fergusonite dysprosium niobate was studied in r2SCAN, where its bulk modulus divided by modulus of rigidity equals 2.41, its longitudinal wave velocity equals 5.79 km/s, its sound velocity vT (shear mode) equals 2.99 km/s, its average acoustic velocity equals 3.35 km/s, its Debye temperature θD equals 433 K and its minimum lattice thermal conductivity equals 1.2 W/(m K). tetragonal Sc4Ir5Zn (space group P4/mmm) was studied in r2SCAN (remark: metallic, and in good metals electrons carry most of the heat), where its bulk modulus divided by modulus of rigidity equals 2.10, its longitudinal wave velocity equals 4.94 km/s, its sound velocity vT (shear mode) equals 2.66 km/s, its average acoustic velocity equals 2.97 km/s, its Debye temperature θD equals 352 K and its minimum lattice thermal conductivity equals 0.90 W/(m K).